Simulation summary

- Na$_3$Ni$_2$SnO$_6$ (space group P-1, #2), recoil-free γ-ray resonance absorption by tin-119: r2SCAN meta-GGA Sn IS vs. CaSnO$_3$ or SnO$_2$ 0.34 mm/s, quadrupole splitting (QS) at the Sn site -0.58 mm/s, Sn-site V$_{zz}$ 6.73 ×10²¹ V/m², Sn-site field-gradient asymmetry parameter 0.53
- LaNi2Sn (space group Pmma), 119Sn Mössbauer spectrum: r2SCAN meta-GGA Sn IS vs. CaSnO$_3$ or SnO$_2$ 1.90 mm/s, quadrupole splitting (QS) at the Sn site -0.23 mm/s, Sn-site V$_{zz}$ 2.77 ×10²¹ V/m², Sn-site field-gradient asymmetry parameter 0.22
- Sc$_3$CoIn$_3$Sn$_2$ (space group P-62m, #189), recoil-free γ-ray resonance absorption by tin-119: r2SCAN meta-GGA Sn IS vs. CaSnO$_3$ or SnO$_2$ 1.76 mm/s, quadrupole splitting (QS) at the Sn site 0.91 mm/s, Sn-site V$_{zz}$ -11.0 ×10²¹ V/m², Sn-site field-gradient asymmetry parameter 0.00
- Zn2Ga6Sn (space group C2/m), 119Sn Mössbauer spectrum: r2SCAN meta-GGA Sn IS vs. CaSnO$_3$ or SnO$_2$ 2.71 mm/s, quadrupole splitting (QS) at the Sn site -0.75 mm/s, Sn-site V$_{zz}$ 8.93 ×10²¹ V/m², Sn-site field-gradient asymmetry parameter 0.22
- SnSbS2Br (space group P21/m, monoclinic), tin-119 Mössbauer spectra: r2SCAN+rVV10 Sn IS vs. CaSnO$_3$ or SnO$_2$ 3.24 mm/s, quadrupole splitting (QS) at the Sn site 1.63 mm/s, Sn-site V$_{zz}$ -18.7 ×10²¹ V/m², Sn-site field-gradient asymmetry parameter 0.56
- Pt$_2$SnSb (space group P-6m2, #187), recoil-free γ-ray resonance absorption by tin-119: r2SCAN meta-GGA Sn IS vs. CaSnO$_3$ or SnO$_2$ 1.73 mm/s, quadrupole splitting (QS) at the Sn site -0.50 mm/s, Sn-site V$_{zz}$ 5.99 ×10²¹ V/m², Sn-site field-gradient asymmetry parameter 0.00
- Ag$_3$Sn$_2$Ge$_3$P$_6$ (space group I-43m, #217), recoil-free γ-ray resonance absorption by tin-119: r2SCAN meta-GGA Sn IS vs. CaSnO$_3$ or SnO$_2$ 2.50 mm/s, quadrupole splitting (QS) at the Sn site 1.09 mm/s, Sn-site V$_{zz}$ -13.2 ×10²¹ V/m², Sn-site field-gradient asymmetry parameter 0.00
- Y12Zn6Sn (space group Im-3), 119Sn Mössbauer spectrum: r2SCAN meta-GGA Sn IS vs. CaSnO$_3$ or SnO$_2$ 1.64 mm/s, quadrupole splitting (QS) at the Sn site 0.00 mm/s
- TlAuSnS$_3$ (space group P2$_1$/m, #11), recoil-free γ-ray resonance absorption by tin-119: r2SCAN+rVV10 Sn IS vs. CaSnO$_3$ or SnO$_2$ 1.24 mm/s, quadrupole splitting (QS) at the Sn site 0.57 mm/s, Sn-site V$_{zz}$ -6.57 ×10²¹ V/m², Sn-site field-gradient asymmetry parameter 0.49
- SnIBr (space group P3m1), 119Sn Mössbauer spectrum: r2SCAN+rVV10 Sn IS vs. CaSnO$_3$ or SnO$_2$ 4.15 mm/s, quadrupole splitting (QS) at the Sn site -0.08 mm/s, Sn-site V$_{zz}$ 0.94 ×10²¹ V/m², Sn-site field-gradient asymmetry parameter 0.00
- ordered Y$_2$Sn$_{0.75}$Ge$_{0.25}$Te (space group R-3m, #166), recoil-free γ-ray resonance absorption by tin-119: r2SCAN+rVV10 Sn IS vs. CaSnO$_3$ or SnO$_2$ 1.89 mm/s, quadrupole splitting (QS) at the Sn site -0.17 mm/s, Sn-site V$_{zz}$ 1.96 ×10²¹ V/m², Sn-site field-gradient asymmetry parameter 0.58
- V$_6$CoSn (space group Pm-3, #200), recoil-free γ-ray resonance absorption by tin-119: r2SCAN meta-GGA Sn IS vs. CaSnO$_3$ or SnO$_2$ 1.51 mm/s, quadrupole splitting (QS) at the Sn site 0.06 mm/s, Sn-site V$_{zz}$ -0.61 ×10²¹ V/m², Sn-site field-gradient asymmetry parameter 0.85
- LaAlSn$_2$ (space group P4/mmm, #123), recoil-free γ-ray resonance absorption by tin-119: r2SCAN meta-GGA Sn IS vs. CaSnO$_3$ or SnO$_2$ 2.36 mm/s, quadrupole splitting (QS) at the Sn site -1.46 mm/s, Sn-site V$_{zz}$ 16.7 ×10²¹ V/m², Sn-site field-gradient asymmetry parameter 0.57